Compound & Symmetry & Functional & Density [g/cm³] \\
\hline
SrZnGa2Sn & Imm2, No. 44 & r2SCAN meta-GGA & 6.02 \\